Calculated properties

CoSCl [C2/m, No. 12]; LDA; calculated E_g: 0.47 eV